DFT results

[HSE06 + spin-orbit coupling] CaS3O10 (space group P21/c), holes (remark: The holes are so heavy that they may hop rather than move in bands, which the calculation assumes): highest power factor over relaxation time (300 K) = 3.3 ×10¹⁰ W/(m K² s), highest power factor over relaxation time (600 K) = 3.2 ×10¹⁰ W/(m K² s), highest power factor over relaxation time (900 K) = 3.0 ×10¹⁰ W/(m K² s)
[r²SCAN+rVV10] SrYAgTe3 (space group P2_1/m, monoclinic): energy above hull = 0.0 meV/atom, cohesive energy = 4.26 eV/atom, density = 5.89 g/cm³, formation energy with spin-orbit coupling = -1.420 eV/atom